Computed values

Formula, Space group, Theory, Shear modulus μ [GPa], Young's modulus (Y) [GPa]
CoMn5V4, #10, DFT-r2SCAN, 94, 222